r2SCAN+rVV10 predicts that Ba2WS5 (I4mm) has a mean atoms-in-molecules (AIM) basin volume for Ba of 26.7 Å^3, a mean atoms-in-molecules (AIM) basin volume for W of 14.0 Å^3 and a mean atoms-in-molecules (AIM) basin volume for S of 29.1 Å^3. r2SCAN gives monoclinic Rh4GeSb3 (Pm) a mean atoms-in-molecules (AIM) basin volume for Rh of 17.4 Å^3, a mean atoms-in-molecules (AIM) basin volume for Ge of 15.4 Å^3 and a mean atoms-in-molecules (AIM) basin volume for Sb of 19.1 Å^3. r2SCAN predicts that tetragonal Hf2ZnSb3 (P-4m2) has a mean atoms-in-molecules (AIM) basin volume for Hf of 15.5 Å^3, a mean atoms-in-molecules (AIM) basin volume for Zn of 16.7 Å^3 and a mean atoms-in-molecules (AIM) basin volume for Sb of 28.3 Å^3. r2SCAN gives Sc6BiSb3As2 (C2/m) a mean atoms-in-molecules (AIM) basin volume for Sc of 12.0 Å^3, a mean atoms-in-molecules (AIM) basin volume for Bi of 37.8 Å^3, a mean atoms-in-molecules (AIM) basin volume for Sb of 37.6 Å^3 and a mean atoms-in-molecules (AIM) basin volume for As of 32.7 Å^3. r2SCAN predicts that monoclinic Ga2Al2GeO8 (C2/m) has a mean atoms-in-molecules (AIM) basin volume for Ga of 8.4 Å^3, a mean atoms-in-molecules (AIM) basin volume for Al of 3.2 Å^3, a mean atoms-in-molecules (AIM) basin volume for Ge of 6.1 Å^3 and a mean atoms-in-molecules (AIM) basin volume for O of 13.0 Å^3. r2SCAN+rVV10 gives monoclinic Tl12PoS5 (C2/m) a mean atoms-in-molecules (AIM) basin volume for Tl of 32.0 Å^3, a mean atoms-in-molecules (AIM) basin volume for Po of 41.5 Å^3 and a mean atoms-in-molecules (AIM) basin volume for S of 27.3 Å^3. r2SCAN gives FrLiCdO2 (C2/m) a mean atoms-in-molecules (AIM) basin volume for Fr of 35.9 Å^3, a mean atoms-in-molecules (AIM) basin volume for Li of 3.2 Å^3, a mean atoms-in-molecules (AIM) basin volume for Cd of 17.9 Å^3 and a mean atoms-in-molecules (AIM) basin volume for O of 16.8 Å^3. r2SCAN+rVV10 predicts that Ba2AuHfTe5 (Cmc21) has a mean atoms-in-molecules (AIM) basin volume for Ba of 27.8 Å^3, a mean atoms-in-molecules (AIM) basin volume for Au of 28.5 Å^3, a mean atoms-in-molecules (AIM) basin volume for Hf of 15.5 Å^3 and a mean atoms-in-molecules (AIM) basin volume for Te of 40.6 Å^3. r2SCAN predicts that monoclinic TbMo2SbO9 (C2/c) has a mean atoms-in-molecules (AIM) basin volume for Tb of 13.5 Å^3, a mean atoms-in-molecules (AIM) basin volume for Mo of 11.0 Å^3, a mean atoms-in-molecules (AIM) basin volume for Sb of 22.5 Å^3 and a mean atoms-in-molecules (AIM) basin volume for O of 16.1 Å^3. r2SCAN gives orthorhombic KNd2CuS4 (Cmcm) a mean atoms-in-molecules (AIM) basin volume for K of 21.0 Å^3, a mean atoms-in-molecules (AIM) basin volume for Nd of 19.0 Å^3, a mean atoms-in-molecules (AIM) basin volume for Cu of 14.1 Å^3 and a mean atoms-in-molecules (AIM) basin volume for S of 31.1 Å^3. r2SCAN gives tetragonal Ca2Pd5Bi (I4mm) a mean atoms-in-molecules (AIM) basin volume for Ca of 12.2 Å^3, a mean atoms-in-molecules (AIM) basin volume for Pd of 20.7 Å^3 and a mean atoms-in-molecules (AIM) basin volume for Bi of 23.5 Å^3. r2SCAN gives orthorhombic BaScZn10 (Pmmm) a mean atoms-in-molecules (AIM) basin volume for Ba of 25.5 Å^3, a mean atoms-in-molecules (AIM) basin volume for Sc of 13.2 Å^3 and a mean atoms-in-molecules (AIM) basin volume for Zn of 17.2 Å^3.